DFT results

At the DFT (r2SCAN) level, D022 VAl3 [I4/mmm] shows an averaged V self-IFC of 203 N/m and an averaged Al self-IFC of 149 N/m.
At the DFT (LDA) level, PtCuZn [I4mm] shows an atomic volume of 13 Å^3/atom.
According to DFT (PBEsol), Rb2GaScO4 [P2/m] (fixed K2GaScO4 cell) has a total (electronic + ionic) dielectric constant of 14.
At the DFT (LDA) level, HfPd2In [P4/mmm] (+1.6% biaxial strain in the (001) plane) shows an atomic volume of 17 Å^3/atom.
According to DFT (r2SCAN), Co2NiRh5 [I4/mmm] has a cobalt site moment of 2.25 μB and a nickel site moment of 0.95 μB.
According to DFT (r2SCAN), AgSn [P4mm] has a heat of formation of 0.2 eV/atom.
According to DFT (r2SCAN), Mg3Zn3GeSe8 [C2/m] has a DOS within ~0.4 eV of EF of 0.228 states/eV per atom.
According to HISS+SOC, Ag2InGaSeTe3 [P1] (at 2 gigapascals) has a theoretical min. direct gap of 1.414 eV.
At the MS2 level, NaPbSeCl [R3m] shows a directionally averaged hole effective mass (harmonic mean) of 0.883 m₀.
According to DFT (LDA), Rb3Cr3Se5S [Cm] (remark: doubtful: it includes the strain energy of another functional's geometry) has an enthalpy of mixing ΔH_mix from the R3m end members RbCrSe2 and RbCrS2 of 2.458 meV atom⁻¹.
According to hybrid DFT (HSE06), Ba3Al2Ge2 [Immm] has a theoretical energy band gap of 0.0 eV.
At the DFT (r2SCAN) level, AgPdF3 [P2_1/m] shows a frequency of the highest phonon mode of 579 cm^-1, a highest zone-center longitudinal optical phonon frequency of 579 cm^-1, an average phonon frequency ⟨ω⟩ of 230 cm^-1, an equivalent Debye temperature for the first phonon frequency moment of 442 K, a widest phononic band gap of 36 cm^-1 and an E_ZPE of 42.8 meV atom⁻¹.
According to DFT (r2SCAN), CuBe2GaS4 [I-42m] has an electron density-of-states effective mass of 0.58 m₀, a conduction band effective density of states Nc at 300 K of 1.1e+19 per cm³, an energy separation to the next conduction band of 0.11 eV, a mh of 0.99 m₀, a hole DOS effective mass of 2.4 m₀ and a VB effective density of states at 300 K of 9.5e+19 per cm³.
At the r2SCAN+rVV10 level, Y4GaPTe2 [P2/m] shows an electron occupation of the 4d subshell per yttrium atom of 2.0, an electron occupation of the 4s subshell per gallium atom of 1.2, an occupied Ga 4s band center relative to the Fermi level of -5.91 eV, an electron occupation of the 4p subshell per gallium atom of 2.5, an occupied Ga 4p band center relative to the Fermi level of -1.00 eV and an electron occupation of the 3p subshell per phosphorus atom of 4.0.
At the r2SCAN+rVV10 and r2SCAN level, Cu2BeSnTe4 [I-4] (remark: signs depend on the cell's orientation) shows a piezoelectric stress coefficient e14 of 0.02 C m⁻², a piezoelectric stress coefficient e15 of -0.06 C m⁻², a piezoelectric stress coefficient e31 of -0.02 C m⁻² and a piezoelectric stress coefficient e36 of -0.09 C m⁻².
At the DFT (r2SCAN) level, Y2Co14B [P4_2/mnm] shows a Co–B nearest-neighbor distance of 2.01 angstrom, a nearest-neighbour Co–Co distance of 2.30 angstrom, an Y–B nearest-neighbor distance of 2.77 angstrom and an Y–Co nearest-neighbor distance of 2.92 angstrom.
According to hybrid DFT (HSE06), Mo3VTe8 [P-6m2] has a theoretical largest eigenvalue gap in the neighborhood of the Fermi level of 0.497 eV, a theoretical electronic gap between occupied and empty levels of 0.497 eV and a max. atomic spin moment ms of 1.489 μB.
At the PET-OMat-S (machine-learned potential) level, InBP2 [P3m1] shows a lowest ω_opt(Γ) (< 0 if imaginary) of 75.47 cm^-1.
At the r2SCAN+rVV10 with HSE06 band edges level, InSe(0001) (R3m) grown on Ca5P3O12F(11-20) (P6_3/m) shows a valence-band edge of InSe above that of Ca5P3O12F of 1.63 eV and a conduction-band edge of InSe above that of Ca5P3O12F of -4.79 eV.
According to r2SCAN with HSE06 band edges, a Zr interstitial (Zr_i) in Hf3ZrO8 [P1] (Δμ at the growth limit of lowest defect ΔHf) (remark: further charges may be stable) has an E_f(q = +3, EF = E_VBM) of -5.59 eV, an E_f(q = +2, EF = E_VBM) of -1.96 eV, an E_f(q = +1, EF = E_VBM) of 1.74 eV and an E_f(q = 0, EF = E_VBM) of 5.77 eV.
According to DFT (r2SCAN), Na2Tl2PtO6 [C2/m] has an electron m* at 13° relative to the a–b plane normal of 0.53 m₀, an electron effective mass me* at 13° from a of 0.58 m₀ and a me* along b of 0.61 m₀.
At the DFT (r2SCAN) level, CuMg2Nb2O8 [C2/c] (remark: elastically unstable) shows a ρ of 4.92 g/cm³.
According to DFT (PBEsol), KNb2O4 [Pmmn] has a ρ of 4.79 g/cm³, a decomposition energy (negative if stable) of -6 meV atom⁻¹ and a N(EF) of 0.54 per eV per atom.
According to DFT (r2SCAN), GaAl3AsSb3 [R3m] (+3% [1-100] uniaxial strain, lateral dimensions fixed) has a lowest ω_opt(Γ) (< 0 if imaginary) of 43.88 cm^-1.
At the r2SCAN+rVV10 level, C8H11FeO5 [P2_1/m] shows a monolayer total magnetic moment of 0.00 μB per formula unit, a single-layer thickness (outermost atoms, center to center) of 8.59 angstrom, a layer-to-layer distance in the crystal of 7.37 angstrom and a shortest interlayer contact of 2.37 angstrom.
According to Boltzmann equation in PET-MAD, on a structure that the potential relaxed and DFT didn't, KNaLiAs [R3m] (temperature: 300) has an orientationally averaged κph at T = 300 K from the BTE with MLIP force constants of 1.61 W m-1 K-1, a maximum directional lattice thermal conductivity κ_lat at T = 300 K (BTE with MLIP force constants) of 2.00 W m-1 K-1, a lattice thermal conductivity along the least conductive direction at 300 K (BTE, machine-learned potential) of 0.82 W m-1 K-1, a ratio of κL along the most conductive direction to that along the least conductive at 300 K (Boltzmann transport, ML interatomic potential) of 2.44, a direction-averaged LTC in the isotopically pure limit at 300 K (MLP-based phonon BTE) of 1.62 W m-1 K-1 and a MLIP-predicted mean relative line width of the phonon modes at 300 K from the Peierls-Boltzmann equation of 3.93 %.
At the r2SCAN+rVV10 level, HgZnTe2 [Pna21] (at 300 K) shows a median free path of the heat carriers of 30 nm, a median group velocity vg of the heat carriers of 1.4 km s⁻¹ and a κ-weighted median phonon relaxation time of 26 ps.
According to r2SCAN with HSE06 band edges, Al on C's site in Cs2PtC2 [P-3m1] has a (1+/0) level relative to the valence band maximum of 0.28 eV, a (1+/0) level's depth below the conduction band minimum of 1.65 eV, a (0/1-) level relative to the valence band maximum of 1.33 eV and a (0/1-) level's depth below the conduction band minimum of 0.60 eV.
According to WC, Ti2PtAl3 [P63/mmc] has a DOS within ~0.4 eV of EF of 0.965 states/eV per atom and a max. atomic spin moment ms of 0.008 μB.
At the DFT (r2SCAN) level, SrHgO2 [R-3m] (T = 600 K) shows an a-axis lattice thermal conductivity of a single 100 nm grain of 3.0 W m-1 K-1, a lattice thermal conductivity along the b axis within a single 100 nm grain of 3.0 W m-1 K-1 and a κL ∥ c (within one 100 nm grain) of 5.0 W m-1 K-1.
According to MACE-MPA-0 (machine-learned potential), the (110) surface of NbIr8 [I4/mmm] (d_slab = 11.6 Å) has a surface energy per unit area of 2.5 J/m2.
According to r2SCAN+U+rVV10, Mn2PtI8 [C2/m] has a mean atoms-in-molecules (AIM) charge on Mn of 1.16 e, a mean atoms-in-molecules (AIM) charge on Pt of 0.10 e and a mean atoms-in-molecules (AIM) charge on I of -0.30 e.